When TaBaRbSe$_{4}$ [P2$_{1}$/m] is calculated with r2SCAN+rVV10, the E_above_hull is 0.0 meV/atom, the crystal binding energy relative to isolated atoms is 4.70 eV atom⁻¹, the ρ$_{calc}$ is 5.06 g/cm³ and the SOC-corrected formation energy is -1.532 eV atom⁻¹.
When Nb$_{2}$Hg$_{2}$O$_{7}$ pyrochlore is calculated with DFT (r2SCAN), the E_above_hull is 0.0 meV/atom, the crystal binding energy relative to isolated atoms is 5.06 eV atom⁻¹, the ρ$_{calc}$ is 8.06 g/cm³ and the SOC-corrected formation energy is -1.995 eV atom⁻¹.
When NpCsSe$_{2}$F [P2$_{1}$/m] is calculated with r2SCAN+rVV10, the E_above_hull is 12 meV/atom, the crystal binding energy relative to isolated atoms is 4.65 eV atom⁻¹, the ρ$_{calc}$ is 5.74 g/cm³ and the SOC-corrected formation energy is -2.213 eV atom⁻¹.
We ran r2SCAN+rVV10 on C$_{12}$H$_{12}$N$_{4}$O$_{4}$Zn [P$\bar{1}$] and found that its E_above_hull is 365 meV/atom, its crystal binding energy relative to isolated atoms is 4.78 eV atom⁻¹ and its ρ$_{calc}$ is 1.74 g/cm³.